| Crystal | Symmetry | Functional | Remark | Total magnetic moment per formula unit [μB] |
|---|---|---|---|---|
| Be3ScO3F3 | #146 | HSE06 hybrid DFT | - | 0.00 |
| SrCaTc2O6 | #26 | r2SCAN meta-GGA | - | 0.00 |
| La2CrAlO6 | P4/mmm | DFT (PBEsol) | not the ground state | 3.0 |
| BaPdO2 | #62 | r2SCAN meta-GGA | - | 0.00 |
| IrCo2Ga3 | P4/mmm | HSE06 hybrid DFT | other calculations of this phase find no net moment | 2.18 |
| Be(BF4)F | #62 | r2SCAN meta-GGA | - | 0.00 |
| Ca2TiO4 | #139 | B3LYP | - | 0.00 |
| BaIn2Se4 | #66 | r2SCAN meta-GGA | - | 0.00 |